formula; space group; case; theory; remark; result
triclinic Ag3Cu3P2S8; P1, No. 1; holmium-on-silver substitution, at (0.48, 0.3, 0.49), Wyckoff 1a; r²SCAN with HSE06 band edges; -; "unpaired electron count excluding 4f shells at charge +2 0.00; unpaired electron count excluding 4f shells at charge +1 1; unpaired electron count excluding 4f shells at charge 0 0.00; unpaired electron count excluding 4f shells at charge -2 0.00"
Mg2TeSe; I-42d; Nd on Mg's site; r²SCAN+rVV10 with HSE06 band edges; further charges may be stable; "unpaired electron count excluding 4f shells at charge +1 0.00; unpaired electron count excluding 4f shells at charge 0 1"
orthorhombic Zn(NH3)CO3; Pna2_1, No. 33; gadolinium-on-zinc substitution; r²SCAN+rVV10 with HSE06 band edges; -; "unpaired electron count excluding 4f shells at charge +1 0.00; unpaired electron count excluding 4f shells at charge 0 1; unpaired electron count excluding 4f shells at charge -1 0.00"
hexagonal Ba3Te2O9; P6_3/mmc, No. 194; terbium-on-barium substitution, crystallographic site 2c: x/a = 1/3, y/b = 2/3, z/c = 0.25; r²SCAN with HSE06 band edges; -; "unpaired electron count excluding 4f shells at charge +1 0.00; unpaired electron count excluding 4f shells at charge 0 1; unpaired electron count excluding 4f shells at charge -1 0.00"
orthorhombic SrAl2Se4; Cccm, No. 66; terbium-on-strontium substitution; r²SCAN+rVV10 with HSE06 band edges; -; "unpaired electron count excluding 4f shells at charge +1 0.00; unpaired electron count excluding 4f shells at charge 0 1; unpaired electron count excluding 4f shells at charge -1 0.00; unpaired electron count excluding 4f shells at charge -2 1"